Computed values

| formula | space group | case | functional | remark | result |
|---|---|---|---|---|---|
| VNi4Cu3 | I4/mmm | - | DFT (r2SCAN) | - | shear modulus 78.6 GPa; Young's modulus 209 GPa; Poisson ratio 0.33; density 8.95 g/cm³; hydrostatic bulk modulus 203 GPa; universal anisotropy index 1.4 |
| K2Ti12O25 | P1 | - | hybrid DFT (HSE06) | - | formation energy -3.12 eV/atom |
| alpha-gallium nitride | - | (F_i + F_i) complex | hybrid DFT (HSE06) | the host may rearrange around F_i–F_i(+2); a lower state of F_i–F_i(+2) may be missing; F_i can rearrange into a lower defect | binding energy (positive if they attract) (Fermi level at the valence band's top) 3.89 eV |
| ZnSi | R-3m | - | r2SCAN+D3(BJ)-ATM | - | volume 14.3 Å³/atom |